Computed values

AlNi$_6$Mn$_5$ [Immm] by DFT (r2SCAN) -> volume per atom 12 A^3/atom
Pt$_3$ZnO$_6$ [Cmmm] by r2SCAN + SOC (remark: The undoped crystal's own electrons and holes change the coefficient by 10 μV/K or more up to 10¹⁹ per cm³ at 600 K and up to 10²⁰ at 900 K, and the second set's often at heavier doping and lower temperature too. Those values hang on the gap, and on giving electrons and holes the same relaxation time. r2SCAN usually makes a gap too narrow. HSE06 gives these bands a gap of 1.12 eV) -> σ$_{cc}$/τ at zero doping and T = 300 K 0.0028 ×10¹⁸ per Ω m s, σ$_{cc}$/τ at zero doping and T = 600 K 0.83 ×10¹⁸ per Ω m s, σ$_{cc}$/τ at zero doping and T = 900 K 6.2 ×10¹⁸ per Ω m s
CsAgSrCl4 [P21/m] by r2SCAN+rVV10 -> hull distance 60 meV/atom, cohesive energy 3.66 eV per atom, D$_{calc}$ 3.71 g/cm³
Co$_2$NiO$_6$ [Cmce] by r2SCAN+U+rVV10 shifted to the HSE06 gap -> refractive index extrapolated to infinite wavelength 2.90, electronic part of the relative permittivity (ε$_{el}$) 8.40, 589 nm refractive index 3.31, Δn (long-wavelength limit) 0.721, optical birefringence at 589 nm 0.928, absorption threshold for vertical transitions at α = 1 μm⁻¹ 2.47 eV
InMnCdCl$_5$ [C2/c] by r2SCAN+U+rVV10 -> hull distance 62 meV/atom, D$_{calc}$ 3.48 g/cm³
Ga$_{10}$PtSr$_2$ [I4/mmm] by DFT (r2SCAN) -> real permittivity ε′ at 633 nm 0.86, imaginary part of the relative permittivity at 633 nm 21
Mn$_2$CuF$_9$ [C2/m] by r2SCAN+U -> total magnetic moment per atom 0.5 μB per atom
Pb2V2O7 [C2/m] by DFT (r2SCAN) -> static permittivity ε$_s$ in the screened Coulomb potential of a point charge 18.0
BiHgCs (11$\bar{2}$0) [P6$_3$/mmc] by RPBE -> electron work function 3.3 eV
BiPd$_6$Se [R$\bar{3}$m] by DFT (r2SCAN) -> L* 78, CIE 1976 a* coordinate 0.00, b* value 3, chroma in the CIE L*a*b* colour space 3
rock-salt HfC [Fm$\bar{3}$m] by r2SCAN+D3 -> bulk elastic modulus 250 GPa; vs experiment: bulk modulus 242 GPa (B1 NaCl, 298 K)
Mn(C4H4N2)2(SeCN)2 [C2/m] by r2SCAN+rVV10 -> average phonon frequency of the Mn atoms 174 cm-1, average phonon frequency of the C atoms 823 cm-1, average phonon frequency of the N atoms 655 cm-1, average phonon frequency of the H atoms 1675 cm-1, average phonon frequency of the Se atoms 106 cm-1
Sn$_3$Cd$_5$Se$_8$ [R$\bar{3}$m], biaxial ε$_∥$ = +3%, (0001) plane by DFT (r2SCAN) (remark: without LO-TO splitting) -> highest-frequency Γ mode without LO–TO splitting 149 cm-1
Pd$_5$MnSi [P4/mmm] by r2SCAN+rVV10 -> volume per atom 15 A^3/atom
Ir$_4$Ba$_3$Ge$_4$ [I$\bar{4}$3m] by DFT (r2SCAN) -> average Bader charge of Ba 1.22 e, average Bader charge of Ir -0.92 e, average Bader charge of Ge 0.00 e
RbTaAs2 [I-42d], on the lattice of KTaAs2 by TASK -> calculated E$_g$ (direct) 1.019 eV